First-principles data

K2SnF6 [P-3] / optB88-vdW / unit cell volume (Z = 1) 134.8 Å³
Ti [P6/mmm] / r2SCAN / unit cell volume (3 atoms) 51.04 Å³
Ba3SiGe2O9 [R-3m] / HSE06 / unit cell volume (hexagonal axes, Z = 3) 570.2 Å³
Ti2O2F [C2/c] / r2SCAN+U / unit cell volume (20 atoms) 232.4 Å³
BaCaAu2As2 [C2/m] / HSE06 / unit cell volume 297.5 Å³ / number of formula units Z 2
RbCuHfS3 [Cmcm] / r2SCAN / unit cell volume 537.8 Å³ / number of atoms in the cell 24 / volume per atom 22.41 Å³
Na2TaNbO6 [R3] / PBE / unit cell volume (hexagonal axes) 368.0 Å³ / number of formula units Z 3
Al4PAs3 [Amm2] / GFN1-xTB (tight binding) / unit cell volume 344.6 Å³ / number of atoms in the cell 16
Zr4TaC5 [I4/m] / PET-OMAD-S (machine-learned potential) / unit cell volume 245.7 Å³ / number of atoms in the cell 20
Lu3Au3Sb4 [I-43d] / PBEsol / unit cell volume 913.2 Å³ / number of atoms in the cell 40
LaAgCuGa3 [P-6m2] / r2SCAN / unit cell volume (Z = 1) 111.3 Å³
Na2CuAsSe4 [I-42m] / HISS / unit cell volume (16 atoms) 426.9 Å³ / volume per atom 26.68 Å³
Sr2ZnS2F2 [P-4m2] / r2SCAN / unit cell volume (Z = 1) 133.4 Å³
GeCSi2O8 [P3] / MACE-MPA-0+D3(BJ) (machine-learned potential) / unit cell volume (Z = 1) 167.4 Å³
MoCo3Si3Ge [P1] / PET-OMat-S (machine-learned potential) / unit cell volume 99.80 Å³ / number of formula units Z 1
MgPbZnS3 [Imm2] / PBE / unit cell volume 249.9 Å³ / number of atoms in the cell 12
rutile (TiO2) / r2SCAN+D3(BJ)-ATM / unit cell volume 62.07 Å³ / number of atoms in the cell 6
GeO2 [C2/m] / vdW-DF3-opt1 / unit cell volume 179.1 Å³ / number of formula units Z 6 / volume per atom 9.949 Å³
AcWN3 [R3c] / r2SCAN / unit cell volume (hexagonal axes, Z = 6) 407.7 Å³ / volume per atom 13.59 Å³
BaCu4S4 [P-3m1] / r2SCANh / unit cell volume (Z = 1) 164.5 Å³
TlIO3 [R3m] / SCAN+rVV10 / unit cell volume (hexagonal axes, Z = 3) 262.7 Å³ / volume per atom 17.52 Å³
La4GeSbTe2 [P2/m] / r2SCAN / unit cell volume 271.4 Å³ / number of formula units Z 1
MnCo3 [I4/mmm] / r2SCAN / unit cell volume (Z = 2) 93.76 Å³
Hg7S5Te2 [R3m] / Stillinger-Weber (force field) / unit cell volume (hexagonal axes, Z = 3) 1143 Å³